First-principles data

compound & space group & case & functional & remark & result \\
\hline
Ba2Sr3CaO6 & C2/m & - & PBEsol & - & average electronic part of the relative permittivity 4.073; directionally averaged long-wavelength refractive index 2.018 \\
CrNaF$_6$ & P$\bar{1}$, #2 & - & HSE06 & - & max abs(m) in Cr atomic spheres 0.85 μB \\
Ag$_2$ICl$_6$ & C2/c, #15 & - & r2SCAN+rVV10 & - & bandgap calculated with spin–orbit coupling (SOC) 0.00 eV \\
CaB$_5$O$_7$F$_3$ & Cmc2$_1$, #36 & free carriers (electrons) & r2SCAN with spin–orbit coupling & - & maximum PF/τ at 300 K 3.3 ×10¹⁰ W/(m K² s); maximum PF/τ at 600 K 9.0 ×10¹⁰ W/(m K² s); maximum PF/τ at 900 K 14 ×10¹⁰ W/(m K² s) \\
Zn$_4$Pt$_4$Ca$_3$ & Immm, #71 & - & r2SCAN & - & zinc electric field gradient (V$_{zz}$) -1.79 ×10²¹ V/m²; quadrupole asymmetry parameter for zinc 0.26; magnitude of C$_Q$(Zn) 5.29 MHz; frequency of the uppermost Zn NQR line 1.57 MHz \\
InSbSeTe$_2$ & C2/m, #12 & uniaxial [010] strain of +1% & rVV10 & - & lowest optical phonon frequency at Γ (imaginary shown as negative) 38.32 cm-1 \\
Ca$_5$Sb$_3$Br & P6$_3$/mcm, #193 & - & r2SCAN+rVV10 & - & volume per atom 28.5 Å3/atom \\
NdScO$_3$ (001) on top of RbAu (110) & - & - & r2SCAN+rVV10 with HSE06 band edges & 4f levels left out & valence band discontinuity ΔE$_v$ (positive if higher in the film) -2.49 eV; conduction band discontinuity ΔE$_c$ (positive if higher in the film) 3.45 eV \\
B3 BeTe & - & - & a model fitted to full electron-phonon transport (PBEsol, on bands fitted to HSE06's) & - & n-type PF_max (averaged over directions, model fitted to full electron-phonon matrix elements) 52 μW/(cm K²) \\
ZrWRh6 & P4/mmm & - & r2SCAN & - & bare intraband plasma frequency ħω_p 5.44 eV; first (lowest) plasmon energy 9.97 eV; opaque-surface solar absorptance α$_{sol}$ 35 %; daylight transmission at 10 nm thickness 10 %; width of the hyperbolic frequency range 0.00 eV; average imaginary part of the interband relative permittivity (800–2500 nm) 40 \\
AuCaAs & Cmc2$_1$, #36 & - & r2SCAN & doubtful & volume per atom 22.4 Å3/atom \\
Mo$_5$V$_6$Nb & Cmmm, #65 & - & r2SCAN & - & width of the hyperbolic frequency range 0.00 eV; average imaginary part of the interband relative permittivity (800–2500 nm) 33 \\
Ni$_2$Pt$_2$CoFe & P$\bar{6}$m2, #187 & 1:1 superlattice & MACE-MPA-0 (machine-learned potential) & - & volume per atom 13.0 Å3/atom \\
Ba$_2$ZnN$_2$ (001) covered by TmTl (100) & - & - & r2SCAN+rVV10 & - & minimum atom–atom distance between film and substrate 2.10 angstrom \\
Pt$_5$MgTe & P4/mmm, #123 & - & r2SCAN & - & magnesium electric field gradient (V$_{zz}$) -0.19 ×10²¹ V/m²; quadrupole asymmetry parameter for magnesium 0.00; magnitude of C$_Q$(Mg) 0.913 MHz; frequency of the uppermost Mg NQR line 0.274 MHz; tellurium electric field gradient (V$_{zz}$) 3.35 ×10²¹ V/m²; quadrupole asymmetry parameter for tellurium 0.00 \\
SnHf$_3$Zn$_4$O$_{12}$ & P$\bar{1}$, #2 & - & r2SCAN & - & volumetric mass density 8.201 g/cm^3; average nearest-neighbor distance ⟨d$_{NN}$⟩ 2.017 angstrom; lattice parameter a 5.313 angstrom; b-axis length 5.381 angstrom; lattice constant c 7.845 angstrom; mean Hf–neighbor distance (6 nearest neighbors) 2.088 angstrom \\